DFT results

RaPbF6 in R-3 / r²SCAN / theoretical minimum direct band gap 4.14 eV / theoretical SOC-corrected band gap 4.04 eV
C8H12N6O4 in P2_1/c, monoclinic / HSE06 / theoretical minimum direct band gap 6.47 eV / theoretical SOC-corrected band gap 6.47 eV
C9H10AgClN6O4 in P-1, triclinic / HSE06 / theoretical minimum direct band gap 3.48 eV / theoretical SOC-corrected band gap 3.45 eV
MgNa3K3Cl8 in R-3m, rhombohedral / r2SCAN+rVV10 / theoretical minimum direct band gap 5.72 eV
Be3Si3O6N2 in R3, rhombohedral / HSE06 / theoretical minimum direct band gap 6.87 eV
NiTlLiF6 in P4_2nm, tetragonal / HSE06 / theoretical minimum direct band gap 3.83 eV / theoretical SOC-corrected band gap 3.80 eV
Sn3SrSe4 in Cmmm, orthorhombic / HSE06 / theoretical minimum direct band gap 0.06 eV / theoretical SOC-corrected band gap 0.00 eV
Sr2Sb2Se5 in Ima2 / HSE06 / theoretical minimum direct band gap 0.76 eV / theoretical SOC-corrected band gap 0.66 eV / theoretical min. direct gap (incl. SOC) 0.69 eV
TcHICl6 in P1, triclinic / HSE06 / theoretical minimum direct band gap 2.53 eV
GaAsO4 in I-4, tetragonal / HSE06 / theoretical minimum direct band gap 6.00 eV / theoretical SOC-corrected band gap 5.66 eV
Bi2Sn2PbAu3Pt2Sc5 in Imm2, orthorhombic / HSE06 / theoretical minimum direct band gap 0.51 eV / ρ 10.05 g/cc / ΔE vs. competing phases 5 meV/atom
CdLiTeI in R3m, rhombohedral / r2SCAN+rVV10 / theoretical minimum direct band gap 1.90 eV / theoretical SOC-corrected band gap 1.65 eV